| Compound | Space group | Method | Result |
|---|---|---|---|
| hexagonal LaCuGe | P-6m2 | HSE | unit cell volume (3 atoms) 66.61 Å³ |
| tetragonal ScGe2TaO8 | I-4m2 | GGA-PBEsol | volume of the conventional unit cell 268.4 Å³; number of formula units Z 2 |
| Cu2TiTe3 | C2/m | r²SCAN | cell volume (24 atoms) 569.3 Å³ |
| cubic Tl4As3Bi | P-43m | GGA-PBEsol | volume of the unit cell (Z = 1) 261.8 Å³; volume per atom 32.73 Å³ |
| trigonal YSiTe3 | P-31m | r2SCAN+D3(BJ) | unit cell volume (Z = 2) 332.0 Å³ |
| cubic La3BiO6 | Ia-3 | HSEsol | unit-cell volume (Z = 8) 1405 Å³; volume per atom 17.56 Å³ |
| cubic Li6PO5I | F-43m | MS0 | cell volume (Z = 4) 580.1 Å³ |
| cubic TiNbZn6 | Fm-3m | r²SCAN | volume of the unit cell 473.0 Å³; number of atoms in the cell 32 |
| monoclinic AgIrTe4 | P2/m | r2SCAN+rVV10 | conventional cell volume (6 atoms) 158.9 Å³ |
| tetragonal Er2RhPd | P4/mmm | r²SCAN | unit cell volume (Z = 1) 79.24 Å³ |
| monoclinic UCd2P2O10 | C2/m | PBEsol+U | volume of the unit cell (30 atoms) 431.0 Å³ |
| orthorhombic AgTiO2 | Cmc21 | r2SCAN+U | unit cell volume (160 atoms) 2016 Å³ |
| tetragonal BaTiO3 | P4mm | LAK | cell volume (5 atoms) 67.41 Å³ |
| WCu7 | Fm-3m | EAM (force field) | cell volume 392.6 Å³; number of formula units Z 4 |
| hexagonal V2Se3Te | P-6m2 | r2SCAN+rVV10 | conventional cell volume 263.9 Å³; number of formula units Z 2; volume per atom 21.99 Å³ |
| CdHgMg3Se5 | Cm | GGA-PBEsol | volume of the conventional unit cell 542.9 Å³; number of formula units Z 2 |